Computed values

[DFT-r2SCAN] monoclinic Ga3InN4 in No. 8: cell volume = 197.9 Å³, number of formula units Z = 2
[DFT-r2SCAN] LiCrSb4O8 in P-4b2: cell volume (28 atoms) = 415.8 Å³
[DFT-r2SCAN] CoC2N4H2 in Pnnm: cell volume = 185.2 Å³, number of formula units Z = 2
[r²SCAN+rVV10] monoclinic HgAg2GeSe2S2 in No. 5: cell volume (Z = 2) = 384.2 Å³, volume per atom = 24.01 Å³